Calculated properties

Crystal	Space group	Method	Remark	Ratio of the lattice thermal conductivity in HSE06 at 300 K in the best direction to that in the worst	Share of the lattice thermal conductivity that is tunnelling between modes at 300 K by the Boltzmann equation in HSE06 [%]	Mean width of the phonons, as a share of their frequency, in HSE06 at 300 K [%]	Lattice thermal conductivity in HSE06 at 300 K in the worst direction [W/(m K)]	Mean lattice thermal conductivity at 300 K by the Boltzmann equation in HSE06 [W/(m K)]
monoclinic Si7P8	P21/m	Boltzmann equation in the hybrid HSE06+D3	relaxed again to an a axis 14% shorter than its try's	48.0	0.00	0.4	1.46	28.94